{"compound": "Nb₂WVSe₈", "space_group": "Cmmm", "method": "r²SCAN+rVV10", "remark": "another spin order may be lower", "magnetic moment [μB/formula unit]": 1.53}
{"compound": "Co2In", "space_group": "P63/mmc", "method": "HSE06", "remark": "doubtful: the run may have ended in a false, metastable or unconverged electronic or spin state; another spin order may be lower", "net moment [μB per formula unit]": 3.83}
{"compound": "KGdP₄O₁₂", "space_group": "C2/c", "method": "r2SCAN", "total magnetic moment per formula unit [μB]": 7.00}
{"compound": "Cd3(BO3)2", "space_group": "Pnnm", "method": "r2SCAN", "magnetic moment [μB/formula unit]": 0.00}
{"compound": "antiperovskite Co₃MgC", "method": "PBEsol+SOC", "remark": "other calculations of this phase find no net moment", "magnetic moment [μB per formula unit]": 1.01}
{"compound": "Li₂PtBi", "space_group": "F4̄3m", "method": "r²SCAN+rVV10", "total magnetic moment per formula unit [μB]": 0.00}
{"compound": "NaRh₂GeAs", "space_group": "Pnma", "method": "PBEsol", "magnetic moment [μB/formula unit]": 0.00}
{"compound": "B27 iron monoboride", "method": "r2SCAN", "total magnetic moment [μB/formula unit]": 1.92}